Simulation summary

r²SCAN run on TaNb₂W₃ (P4/mmm) finished: shear modulus = 74.3 GPa, Young's modulus = 203 GPa, Poisson ratio = 0.36, density = 15.1 g/cm³, hydrostatic bulk modulus = 247 GPa, universal anisotropy index = 0.36
r2SCAN-L run on Ti2Co4NiIr (P4/mmm), on the lattice of Ti2Co4IrPt finished: magnetic moment = 0.55 μB per atom
r²SCAN run on LiSr₂TcN₄ (P2₁/m) finished: energy above hull = 0.0 meV/atom, cohesive energy = 4.74 eV/atom, density = 4.74 g/cm³
HSE06 + SOC run on InPO₄·H₂O (P1̄), electrons in the conduction band finished: Seebeck coefficient at 600 K (doping 1e+18 per cm³) = -485 μV/K, Seebeck coefficient at 600 K (doping 1e+19 per cm³) = -290 μV/K, Seebeck coefficient at 600 K (doping 1e+20 per cm³) = -118 μV/K